Computed values

- Li2MnCd2Si3 (lithium manganese cadmium silicide) in Pn-3m: PBE cell volume V 277.0 Å³, number of atoms in the cell 16, volume per atom 17.31 Å³
- ZnGa2SnN4 (zinc gallium tin nitride) in I-4: PET-OMAD-S+D3(BJ) (machine-learned potential) cell volume 193.8 Å³, number of formula units Z 2, volume per atom 12.11 Å³
- SrCaCrF7 (strontium calcium chromium fluoride) in Pnma: r2SCAN+U unit cell volume 570.4 Å³, number of atoms in the cell 40
- tetragonal TiCaO3 perovskite: PBE unit cell volume 229.6 Å³, number of formula units Z 4, volume per atom 11.48 Å³
- bcc SF6 in Im-3m: PET-MAD-S 1.6+D3(BJ) (machine-learned potential) volume of the unit cell (Z = 2) 185.0 Å³
- Pb3CrSeTe3 in R3m: r2SCAN+rVV10 cell volume (hexagonal axes) 716.1 Å³, number of atoms in the cell 24
- Bi2Si6O15 in P63/m: r2SCAN conventional cell volume (46 atoms) 641.7 Å³, volume per atom 13.95 Å³
- AlGaBAs3 in P63mc: PBE+D3(BJ) unit cell volume 214.0 Å³, number of atoms in the cell 12
- TaNb2Si6 in C222: PET-MAD-S 1.6 (machine-learned potential) conventional cell volume 259.2 Å³, number of atoms in the cell 18
- FrLi2AgS2 in C2/m: rSCAN volume of the conventional unit cell (12 atoms) 397.7 Å³
- Al3CuP2Se2 in P-4m2: r2SCAN volume of the unit cell (Z = 1) 168.0 Å³, volume per atom 21.00 Å³
- TbPS4 in I41/acd: HSE06 volume of the unit cell 2219 Å³, number of formula units Z 16, volume per atom 23.11 Å³
- TaVNb2O10 (tantalum vanadium niobium oxide) in Pm: MACE-MPA-0+D3(BJ) (machine-learned potential) (remark: doubtful: it relaxed to a cell whose proportions differ from the given one's by over 8%) unit-cell volume 225.2 Å³, number of atoms in the cell 14
- Cu2MgTiO4 (copper magnesium titanium oxide) in C2/m: r2SCAN unit cell volume (16 atoms) 181.0 Å³
- GaBiC (gallium bismuth carbide) in R-3m: rev-vdW-DF2 unit cell volume (hexagonal axes) 326.8 Å³, number of formula units Z 6
- Zr3Si4C7 in R3m: SevenNet-0 (machine-learned potential) unit cell volume (hexagonal axes, Z = 3) 541.5 Å³